At the r2SCAN level, MgNi3As2 (C2/m) shows a states at the Fermi level of 0.57 per eV per atom.
At the r2SCAN level, PdGe2 (Fm-3m) shows a states at the Fermi level of 0.34 per eV per atom.
At the r2SCAN level, Sr<sub>4</sub>Nb<sub>3</sub>O<sub>10</sub> (I4/mmm) shows a states at the Fermi level of 0.24 per eV per atom.
According to r²SCAN+rVV10, Pt3Au3Te8 (R-3m) has a states at the Fermi level of 0.45 per eV per atom.
At the r2SCAN level, Sr<sub>2</sub>Pt<sub>4</sub>AuSn<sub>3</sub> (P-4m2) shows a states at the Fermi level of 0.45 per eV per atom.
At the r2SCAN level, Sr<sub>4</sub>RhPd (C2/c) shows a states at the Fermi level of 0.43 per eV per atom.
At the r2SCAN level, Sc2Co3Pt (P63/mmc) shows a states at the Fermi level of 0.49 per eV per atom.
At the r²SCAN+rVV10 level, Li2SbBr6 (Pnnm) shows a states at the Fermi level of 0.19 per eV per atom.
At the r2SCAN level, Zr<sub>6</sub>CoGa<sub>2</sub> (P-62m) shows a states at the Fermi level of 0.95 per eV per atom.
According to r2SCAN, La2Ni3PdSn4 (P-4m2) has a states at the Fermi level of 0.60 per eV per atom.
At the r2SCAN level, La2NiPt6Ge (C2/m) shows a states at the Fermi level of 0.40 per eV per atom.
At the r2SCAN level, Ag<sub>3</sub>Zn<sub>3</sub>In (P6<sub>3</sub>/m) shows a states at the Fermi level of 0.24 per eV per atom.
At the r²SCAN+rVV10 level, Ag<sub>2</sub>AlTeSe<sub>4</sub> (P1) shows a states at the Fermi level of 0.37 per eV per atom.
According to r2SCAN, HfTa<sub>5</sub>Mo<sub>4</sub> (P4/mmm) has a states at the Fermi level of 0.91 per eV per atom.
According to r2SCAN, Mo<sub>2</sub>Mn<sub>21</sub>C<sub>6</sub> (Fm-3m) has a states at the Fermi level of 0.42 per eV per atom.
At the r2SCAN level, YNi<sub>2</sub>Sn<sub>2</sub> (I4/mmm) shows a states at the Fermi level of 0.63 per eV per atom.
At the r2SCAN level, cuprous selenide (P42<sub>1</sub>2) shows a states at the Fermi level of 0.015 per eV per atom.
According to r2SCAN, YRhBi (Pnma) has a states at the Fermi level of 0.49 per eV per atom.
At the r2SCAN level, Ca<sub>4</sub>In<sub>5</sub>Ga<sub>2</sub> (P2/m) shows a states at the Fermi level of 0.49 per eV per atom.
At the r2SCAN level, SrCa<sub>2</sub>Pd (Pnma) shows a states at the Fermi level of 0.53 per eV per atom.
At the r2SCAN level, Y<sub>2</sub>Pd<sub>2</sub>Ag<sub>3</sub> (C2/m) shows a states at the Fermi level of 0.43 per eV per atom.
At the r2SCAN level, YScRuIn (P4mm) shows a states at the Fermi level of 0.39 per eV per atom.
At the r2SCAN level, Mn (R3c) shows a states at the Fermi level of 0.55 per eV per atom.
According to r2SCAN, La<sub>2</sub>Ga<sub>3</sub>Sn<sub>3</sub> (Pmmm) has a states at the Fermi level of 0.46 per eV per atom.
According to r2SCAN, MgAg2Ga6 (P21/c) has a states at the Fermi level of 0.32 per eV per atom.
According to r2SCAN, YAu<sub>7</sub>Zn<sub>5</sub> (Imm2) has a states at the Fermi level of 0.32 per eV per atom.
At the r2SCAN level, Y<sub>6</sub>Ag<sub>5</sub>Bi (Immm) shows a states at the Fermi level of 0.70 per eV per atom.
At the r²SCAN+rVV10 level, La6Sn2NF (Fm-3m) shows a states at the Fermi level of 0.91 per eV per atom.
According to r2SCAN, VNi (Pmma) has a states at the Fermi level of 0.58 per eV per atom.
At the r2SCAN level, BaMgIn<sub>11</sub> (C2/m) shows a states at the Fermi level of 0.41 per eV per atom.
According to r2SCAN, ScNi<sub>5</sub> (Cmmm) has a states at the Fermi level of 0.71 per eV per atom.
At the r2SCAN level, LaNi<sub>2</sub>P<sub>4</sub> (I4/mmm) shows a states at the Fermi level of 0.24 per eV per atom.